First-principles data

MgZr2Pt [P4mm, No. 99] was studied in r2SCAN, where its absorption of a small sphere in water (400 to 700 nm) equals 15 μm²/μm³ and its absorption of a small sphere in water (700 to 1350 nm) equals 3.7 μm²/μm³.
Within r2SCAN, SrSn2 [P-3m1, No. 164] is found to have an absorption of a small sphere in water (400 to 700 nm) of 8.6 μm²/μm³ and an absorption of a small sphere in water (700 to 1350 nm) of 2.5 μm²/μm³.